Calculated properties

- BaScGeF (P4/nmm, no. 129), in the BaAlGeF lattice: hybrid DFT (HSE06) lowest Γ-point phonon frequency excluding acoustic modes (imaginary reported as negative) 77.79 cm-1
- Cs2Pt3Te4 (Fmmm, no. 69): PET-MAD-S 1.6 (machine-learned potential) lowest Γ-point phonon frequency excluding acoustic modes (imaginary reported as negative) 34.20 cm-1
- Zr2MoAu (Fm-3m, no. 225): EAM (force field) lowest Γ-point phonon frequency excluding acoustic modes (imaginary reported as negative) 104.8 cm-1
- LiCa4B3N6 (Im-3m, no. 229): DFT (LDA) lowest Γ-point phonon frequency excluding acoustic modes (imaginary reported as negative) 146.7 cm-1, relative permittivity εr (electronic contribution, averaged over directions) 4.606, static refractive index n(0) averaged over directions 2.146, signed birefringence (nε − nω) 0.000
- K3ClBr2 (P-3m1, no. 164): DFT (LDA) lowest Γ-point phonon frequency excluding acoustic modes (imaginary reported as negative) 66.64 cm-1
- MnFe2 (Cmcm, no. 63), under biaxial strain of -2.4% in the (100) plane: PET-OMat-S (machine-learned potential) lowest Γ-point phonon frequency excluding acoustic modes (imaginary reported as negative) 168.9 cm-1
- ordered Cd0.5Hg0.5Se (Cm, no. 8), under biaxial strain of +0.75% in the (001) plane: DFT (r2SCAN) lowest Γ-point phonon frequency excluding acoustic modes (imaginary reported as negative) 19.88 cm-1
- BeNa2SnS4 (I-4, no. 82): DFT (r2SCAN) lowest Γ-point phonon frequency excluding acoustic modes (imaginary reported as negative) 91.75 cm-1, relative permittivity εr (electronic contribution, averaged over directions) 4.445, static refractive index n(0) averaged over directions 2.108, signed birefringence (nε − nω) 0.019
- ScMg2Sb (P4/mmm, no. 123): PET-OMAD-S (machine-learned potential) lowest Γ-point phonon frequency excluding acoustic modes (imaginary reported as negative) 122.8 cm-1
- Hg2PtCu3 (P-3m1, no. 164): HSEsol+SOC lowest Γ-point phonon frequency excluding acoustic modes (imaginary reported as negative) 57.45 cm-1
- Ga3BNSb3 (Amm2, no. 38): vdW-DF2 lowest Γ-point phonon frequency excluding acoustic modes (imaginary reported as negative) 53.20 cm-1
- CaMgAgAuZn (C222_1, no. 20): DFT (r2SCAN) lowest Γ-point phonon frequency excluding acoustic modes (imaginary reported as negative) 36.34 cm-1
- Cd3ZnTe4 (Amm2), +3% uniaxial strain along [100]: bond-order (force field) lowest Γ-point phonon frequency excluding acoustic modes (imaginary reported as negative) 49.29 cm-1
- Pt2CoAl3 (P4/mmm, no. 123), uniaxial strain ε = +0.75% along [110]: DFT (PBEsol) lowest Γ-point phonon frequency excluding acoustic modes (imaginary reported as negative) 51.37 cm-1
- AgZn2InSe4 (I-42m, no. 121), under biaxial strain of -4.5% in the (001) plane: DFT (r2SCAN) lowest Γ-point phonon frequency excluding acoustic modes (imaginary reported as negative) 40.34 cm-1
- Ag2CaSnCl6 (R3, no. 146), in the Ag2PbSnCl6 lattice: DFT (r2SCAN) lowest Γ-point phonon frequency excluding acoustic modes (imaginary reported as negative) 24.60 cm-1, relative permittivity εr (electronic contribution, averaged over directions) 3.543, static refractive index n(0) averaged over directions 1.882, signed birefringence (nε − nω) -0.067
- Ag4Si (Im-3m): PET-MAD-S 1.6 (machine-learned potential) lowest Γ-point phonon frequency excluding acoustic modes (imaginary reported as negative) -33.84 cm-1
- FeNbO4 (Pnc2, no. 30), in the ScNbO4 lattice: Hartree-Fock lowest Γ-point phonon frequency excluding acoustic modes (imaginary reported as negative) 126.5 cm-1
- Ti2N (P-3m1, no. 164), sheared by +3.6% between the [11-20] and [1-100] axes: DFT (r2SCAN) lowest Γ-point phonon frequency excluding acoustic modes (imaginary reported as negative) 195.7 cm-1
- Na2PbGeSe4 (Cm, no. 8): DFT (r2SCAN) lowest Γ-point phonon frequency excluding acoustic modes (imaginary reported as negative) 41.96 cm-1
- Al4SiC4 (P63mc), +1.5% biaxial strain in the (0001) plane: PET-OMAD-S (machine-learned potential) lowest Γ-point phonon frequency excluding acoustic modes (imaginary reported as negative) 79.61 cm-1
- B2 CoGa, sheared by +2.25% between the [001] and [110] axes: DFT (PBEsol) lowest Γ-point phonon frequency excluding acoustic modes (imaginary reported as negative) 229.6 cm-1
- AuCu4Sb (F-43m, no. 216): DFT (r2SCAN) (remark: doubtful) lowest Γ-point phonon frequency excluding acoustic modes (imaginary reported as negative) 21.83 cm-1
- RuNi3Si8 (Pm-3m): DFT (PBEsol) lowest Γ-point phonon frequency excluding acoustic modes (imaginary reported as negative) 149.2 cm-1, EPC constant λ 0.234, 300 K electron mean free path 16.75 nm
- Ru3PtAl4 (Pmmm, no. 47): PET-OMat-S (machine-learned potential) lowest Γ-point phonon frequency excluding acoustic modes (imaginary reported as negative) 93.99 cm-1
- ordered Ga0.5Al0.5As (Pmn2_1, no. 31): DFT (PBEsol) lowest Γ-point phonon frequency excluding acoustic modes (imaginary reported as negative) 58.75 cm-1, Tr(κL)/3 at 300 K 29.78 W m-1 K-1, direction-averaged lattice contribution to the thermal conductivity at 300 K with every element isotopically pure 30.13 W m-1 K-1; vs experimental value: Ga0.5Al0.5As (alloy, F-43m): thermal conductivity = 11 W/(m K) (alloy)
- Y4ScAs5 (I4/m): PET-OMat-S (machine-learned potential) lowest Γ-point phonon frequency excluding acoustic modes (imaginary reported as negative) 97.74 cm-1
- C14H16Cu2N8S4 (P-1, no. 2), external pressure of 0.5 GPa: CHGNet 0.3.0+D3(BJ) (machine-learned potential) lowest Γ-point phonon frequency excluding acoustic modes (imaginary reported as negative) 48.74 cm-1
- ordered PbSe0.8Te0.2 (R-3m, no. 166), external pressure of 2 GPa: DFT (PBEsol) lowest Γ-point phonon frequency excluding acoustic modes (imaginary reported as negative) 35.73 cm-1
- Mg4O3F2 (C2/m, no. 12): DFT (PBEsol) lowest Γ-point phonon frequency excluding acoustic modes (imaginary reported as negative) 188.1 cm-1, relative permittivity εr (electronic contribution, averaged over directions) 2.711, Tr(κL)/3 at 300 K 11.09 W m-1 K-1, direction-averaged lattice contribution to the thermal conductivity at 300 K with every element isotopically pure 11.29 W m-1 K-1, static refractive index n(0) averaged over directions 1.647
- RbNa2P (Fm-3m): MACE-MPA-0+D3(BJ) (machine-learned potential) lowest Γ-point phonon frequency excluding acoustic modes (imaginary reported as negative) 114.8 cm-1
- AuAlS2 (R-3m, no. 166): r²SCAN+D3(BJ) lowest Γ-point phonon frequency excluding acoustic modes (imaginary reported as negative) 90.67 cm-1, Tr(κL)/3 at 300 K 20.23 W m-1 K-1, κL perpendicular to c at 300 K 16.83 W m-1 K-1, lattice thermal conductivity in the c direction at 300 K 27.04 W m-1 K-1, direction-averaged lattice contribution to the thermal conductivity at 300 K with every element isotopically pure 20.32 W m-1 K-1